Calculated properties

## Co$_{14}$FeMn [Cmmm, orthorhombic]
r2SCAN results
unit-cell volume: 357.1 Å³
number of atoms in the cell: 32

## GaRhSc [Pnma, orthorhombic]
r2SCAN results
unit-cell volume: 203.2 Å³
number of atoms in the cell: 12
volume per atom: 16.93 Å³

## CuAg$_{2}$Br$_{3}$ [P$\bar{3}$m1, trigonal]
PBE+D3(BJ) results
unit-cell volume: 132.2 Å³
number of atoms in the cell: 6
volume per atom: 22.04 Å³

## BiVO$_{3}$ [Pnma, orthorhombic]
PBE+U results
unit-cell volume: 250.4 Å³
number of formula units Z: 4

## BSeF [Pm, monoclinic]
r2SCAN+rVV10 results
unit-cell volume: 91.50 Å³
number of formula units Z: 2

## In4BSb5 [Imm2]
HSE06 results
unit-cell volume: 619.9 Å³
number of formula units Z: 2

## Zn$_{2}$MgO$_{3}$ [Imm2, orthorhombic]
PBEsol results
unit-cell volume (Z = 2): 142.9 Å³

## rutile hafnium dioxide
PBEsol results
unit-cell volume: 75.28 Å³
number of atoms in the cell: 6

## TaB [Cmcm]
r2SCAN results
unit-cell volume (8 atoms): 90.06 Å³
volume per atom: 11.26 Å³

## ScNi2B2C [I4/mmm]
r2SCAN results
unit-cell volume: 119.9 Å³
number of atoms in the cell: 12

## ZnAuLaSr [P4mm, tetragonal]
r2SCAN results
unit-cell volume: 111.0 Å³
number of formula units Z: 1
volume per atom: 27.75 Å³

## Yb$_{6}$O$_{6}$SeS$_{2}$ [P$\bar{3}$1m, trigonal]
HSE06 results
unit-cell volume: 233.0 Å³
number of atoms in the cell: 15

## antimony(III) fluoride [Ama2, orthorhombic]
rev-vdW-DF2 results
unit-cell volume (16 atoms): 259.8 Å³

## SnCe$_{2}$O$_{6}$ [P$\bar{3}$m1, trigonal]
SevenNet-l3i5 (machine-learned potential) results
unit-cell volume: 116.3 Å³
number of atoms in the cell: 9

## Pt2MnAl [I4/mmm]
r2SCAN results
unit-cell volume: 117.3 Å³
number of atoms in the cell: 8
volume per atom: 14.66 Å³

## NaLiTe [P4/nmm]
PBEsol results
unit-cell volume (6 atoms): 147.3 Å³

## Mg4Te2SSe [Pmm2]
PBEsol results
unit-cell volume (8 atoms): 228.1 Å³

## Sr2TiBiO6 [P4/mmm]
SevenNet-0 (machine-learned potential) results
unit-cell volume (10 atoms): 144.7 Å³

## AgMg2AlSe4 [I-42m]
r2SCAN+rVV10 results
unit-cell volume: 402.6 Å³
number of atoms in the cell: 16

## GaBeAgO$_{3}$ [R3m, rhombohedral]
r2SCAN results
unit-cell volume (hexagonal axes, 18 atoms): 183.8 Å³
volume per atom: 10.21 Å³

## Sn$_{3}$CuAu$_{2}$ [C2/m, monoclinic]
PBE results
unit-cell volume: 535.2 Å³
number of formula units Z: 4

## NiCo2O6 [Cmce]
r2SCAN+U+rVV10 results
unit-cell volume: 357.5 Å³
number of atoms in the cell: 36
volume per atom: 9.930 Å³

## Ge$_{2}$Y$_{2}$Te$_{5}$ [P$\bar{3}$m1, trigonal]
rVV10 results
unit-cell volume (9 atoms): 289.8 Å³

## graphite (C) [P63/mmc]
rev-vdW-DF2 results
unit-cell volume (4 atoms): 34.82 Å³

## CsBrClF [P4mm, tetragonal]
r2SCAN+rVV10 results
unit-cell volume (Z = 1): 123.6 Å³

## Y4Ru3Pd [P4/mmm]
HSE06 results
unit-cell volume: 158.3 Å³
number of formula units Z: 1

## CsLa$_{2}$NaTe$_{4}$ [P2/m, monoclinic]
MACE-MPA-0 (machine-learned potential) results
unit-cell volume: 330.2 Å³
number of formula units Z: 1

## Zn$_{2}$In$_{2}$O$_{5}$ [P$\bar{3}$m1, trigonal]
r2SCAN+rVV10 results
unit-cell volume: 105.9 Å³
number of atoms in the cell: 9
volume per atom: 11.77 Å³

## AlInCu$_{2}$Se$_{2}$S$_{2}$ [P1, triclinic]
HSEsol results
unit-cell volume: 167.4 Å³
number of formula units Z: 1

## AuMoZr$_{2}$ [P4/mmm, tetragonal]
r2SCAN results
unit-cell volume (4 atoms): 76.76 Å³
volume per atom: 19.19 Å³

## C$_{5}$H$_{10}$Br$_{2}$O$_{2}$ [P2$_{1}$/c, monoclinic]
r2SCAN+rVV10 results
unit-cell volume (Z = 4): 779.8 Å³

## HfMgF$_{6}$ [R$\bar{3}$, rhombohedral]
r2SCAN results
unit-cell volume (hexagonal axes, Z = 3): 361.0 Å³